Task: estimate the r2SCAN with HSE06 band edges result for a Ca dopant on an Y site in bixbyite Y2O3 (crystallographic site 8a located at 0, 0, 0) (remark: further charges may be stable).
Answer: transition level above valence band (0/-1) 1.00 eV and transition level below conduction band (0/-1) 4.65 eV

Task: estimate the r2SCAN+rVV10 result for ZrBeCs2Se4 [Fddd].
Answer: nearest neighbours (Be–Se) 2.31 Å, nearest neighbours (Zr–Se) 2.50 Å and nearest neighbours (Cs–Se) 3.63 Å

Task: estimate the HSE06 result for a Sb dopant on a Si site in HP3-SiS2 (on 1 of 8 sublattice sites).
Answer: calculated widest gap near the Fermi level 1.508 eV, calculated gap between filled and empty levels 0.631 eV, net spin moment of the cell 1 μB and largest spin moment on one atom 0.134 μB

Q: What does r2SCAN give for CoAgSe4 [P2/m]?
A: The elastic constant (C44) is 41.7 GPa, the elastic constant (C55) is 25.9 GPa, the elastic constant (C66) is 36.4 GPa, the elastic constant (C15) is 5.9 GPa, the elastic constant (C25) is -19.1 GPa and the elastic constant (C35) is -9.0 GPa.

Task: estimate the r2SCAN+rVV10 result for AsOF [P2_1].
Answer: mean electron mass 1.40 m_e

Task: estimate the HSE06 result for C18H8B2N4O4 [P-1].
Answer: calculated least direct gap 1.44 eV and calculated band gap with spin-orbit coupling 1.08 eV

Q: What does r2SCAN give for In9Rh2Ba [P6/mmm]?
A: The reflectance (450 nm) is 60 %, the reflectance (550 nm) is 65 %, the reflectance (633 nm) is 64 % and the reflectance (650 nm) is 64 %.

Task: estimate the r2SCAN shifted to the HSE06 gap result for AlLaO3 [Imma].
Answer: onset of direct absorption at 1 per μm 5.82 eV, calculated onset above band gap 0.69 eV, onset of direct absorption at 10 per μm 6.12 eV, direct absorption at 589 nm 0.00 per μm and efficiency of an ideal solar cell 0.5 μm thick by direct absorption 0.0 %

Q: What does N12 give for Ge3Te4 [R-3m]?
A: The calculated band gap is 0.00 eV.

Task: estimate the optB88-vdW result for Ni3Sn [P63/mmc] (+1.6% biaxial strain in the (0001) plane).
Answer: density of states within about 0.2 eV of the Fermi level 0.666 states/eV per atom, energy relative to the unstrained cell 5.552 meV/atom and mean in-plane stress, positive in tension 4.092 GPa

Task: estimate the r2SCAN+rVV10 result for CuAsS2 [Pnma] (temperature: 300 K).
Answer: median free path (heat carriers) 40 nm, median speed (heat carriers) 2.2 km/s and median lifetime (heat carriers) 17 ps

Task: estimate the r2SCAN+rVV10 shifted to the HSE06 gap result for MnLuRbS3 [Cmcm].
Answer: onset of direct absorption at 1 per μm 3.41 eV, calculated onset above band gap 0.18 eV, onset of direct absorption at 10 per μm 3.54 eV, direct absorption at 589 nm 0.00 per μm and efficiency of an ideal solar cell 0.5 μm thick by direct absorption 1.7 %

Task: estimate the PBEsol result for VNb4C2N3 [P-6m2].
Answer: lowest optical phonon at the zone centre (negative if imaginary) 98.62 cm⁻¹, resistivity from phonons at 300 K (in the basal plane) 25.56 μΩ cm, resistivity from phonons at 300 K (along c) 361.1 μΩ cm, electron-phonon coupling constant λ 0.403 and electrons' mean free path at 300 K 4.368 nm

Q: What does r2SCAN give for AlYTeO6 [P-31c] (temperature: 300 K)?
A: The median free path (heat carriers) is 46 nm, the median speed (heat carriers) is 3.5 km/s and the median lifetime (heat carriers) is 12 ps.

Task: estimate the r2SCAN result for B20 CoSi.
Answer: energy of formation -0.48 eV/atom
As measured, CoSi (P213) has a formation enthalpy of -100.5 kJ/mol, or -0.5208 eV/atom (cubic).

Q: What does r2SCAN give for CoScSi [Pnma]?
A: The quadrupole coupling size (Co) is 53.0 MHz, the highest NQR line (Co) is 10.7 MHz, the field gradient Vzz (Si) is 2.24 ×10²¹ V/m² and the field gradient's asymmetry (Si) is 0.55.

Task: estimate the r2SCAN result for Ti6FeRu5 [Immm].
Answer: absorption of a small sphere in water (400 to 700 nm) 6.5 μm²/μm³ and absorption of a small sphere in water (700 to 1350 nm) 2.6 μm²/μm³

Task: estimate the r2SCAN+U result for CrAg2F5 [Immm].
Answer: electron density of states mass 0.63 m_e, effective density of conduction states at 300 K 1.3e+19 per cm³, distance to the next conduction band of its spin 0.84 eV, hole mass 3.9 m_e, hole density of states mass 5.8 m_e and effective density of valence states at 300 K 3.5e+20 per cm³

Task: estimate the r2SCAN+rVV10 result for CH4EuNaO7P2 [P2_1/c].
Answer: other spins edge below the valence band top 0.11 eV and other spins edge above the conduction band bottom 3.88 eV

Q: What does r2SCAN+rVV10 give for TiBaTe3 [P6_3/mmc]?
A: The mean Bader charge (Ba) is 1.48 e, the mean Bader charge (Ti) is 1.48 e and the mean Bader charge (Te) is -0.99 e.

Task: estimate the r2SCAN result for Cr30Zr2P19 [P-6].
Answer: energy of formation -0.49 eV/atom

Task: estimate the r2SCAN result for NiSbSe [P2_13] (remark: another defect is cheaper).
Answer: energy of the cheapest swap of two unlike atoms 3.45 eV

Q: What does r2SCAN give for AlIn2Pt2PdHf3 [Amm2]?
A: The bulk modulus is 153 GPa.

Q: What does HSE06 give for a pair made of a substitutional S atom and a substitutional Be atom in diamond (C)?
A: The net spin moment (charge 0) is 0 μB and the net spin moment (charge -1) is 1 μB.